Simulation summary

r²SCAN+U+rVV10 predicts that KPbMnCl6 in C2/c has an electron density of states mass of 3.7 m_e, an effective density of conduction states at 300 K of 1.8e+20 per cm³, a distance to the next conduction band of its spin of 0.00 eV, a distance to the conduction bottom of the other spin of 2.65 eV, a hole mass of 4.2 m_e and a hole density of states mass of 2.3 m_e.

r2SCAN meta-GGA predicts that ZrTiFe in Imma has a net magnetic moment of 0.1 μB/atom.

r2SCAN meta-GGA predicts that the (101) In2Sn3S7 surface in P2_1/m has a surface energy of 0.2 J/m2.

r2SCAN meta-GGA gives MoRhSi in Pnma a mean Bader basin volume (Mo) of 14.4 Å³, a mean Bader basin volume (Rh) of 16.4 Å³ and a mean Bader basin volume (Si) of 11.1 Å³.

r²SCAN+rVV10 predicts that RbNaNpCl6 in P-31c has a site moments (Np) of 2.86 μB.

r2SCAN meta-GGA gives YPt2Sn in P21/m an interband ε2 (3 eV) of 11 and an interband ε2 (5 eV) of 7.3.

HSE06+SOC predicts that electron carriers in NaSrAs in P-62m has a Seebeck coefficient at 300 K (doping 1e+18 per cm³) of -247 μV/K, a Seebeck coefficient at 300 K (doping 1e+19 per cm³) of -90 μV/K and a Seebeck coefficient at 300 K (doping 1e+20 per cm³) of -29 μV/K.

r²SCAN+rVV10 with HSE06 band edges gives interstitial H in Tl3Cu3Ta2S8 in C2 a transition level above valence band (+1/-1) of 1.52 eV and a transition level below conduction band (+1/-1) of 1.10 eV.

r²SCAN+rVV10 gives diselenium dichloride in P2_1/c a mean Bader basin volume (Se) of 27.6 Å³ and a mean Bader basin volume (Cl) of 29.9 Å³.

anisotropic Eliashberg theory in r²SCAN gives Hf2CBi in P6_3/mmc a superconducting temperature by anisotropic Eliashberg theory in r2SCAN of 1.2 K.

r2SCAN meta-GGA gives TiCoRhSi in Cmmm (+1% biaxial strain in the (001) plane) a lattice constant a of 5.545 Å, a lattice constant b of 6.764 Å, a lattice constant c of 10.90 Å, a density of 7.726 g/cm³, a mean distance to the nearest neighbour of 2.565 Å and a shortest distance from Ti to its first shell of neighbours of 2.536 Å.

r2SCAN meta-GGA gives strontium orthogermanate in P2_1/c a Frohlich coupling (electron) of 2.5.

r2SCAN meta-GGA predicts that Nb3MoIr4 in Pmmm has a mean interband ε2 from 800 to 2500 nm of 30.

r2SCAN meta-GGA predicts that Sr2Pt4CuGe3 in P-4m2 has a states at Fermi level with spin-orbit coupling of 0.50 per eV per atom.

r²SCAN with HSE06 band edges predicts that interstitial Si in pseudowollastonite (CaSiO3) in C2/c (in the growth that favours it most) (remark: further charges may be stable) has a formation energy with Fermi level at valence band top (charge +4) of -10.69 eV, a formation energy with Fermi level at valence band top (charge +3) of -6.84 eV, a formation energy with Fermi level at valence band top (charge +2) of -4.31 eV, a formation energy with Fermi level at valence band top (charge +1) of 0.36 eV and a formation energy with Fermi level at valence band top (charge 0) of 4.89 eV.

r2SCAN meta-GGA gives scheelite-type lead molybdate an electrons per atom (filled shells, O 2p) of 4.8 and a band centre from the valence band top (filled shells, O 2p) of -2.66 eV.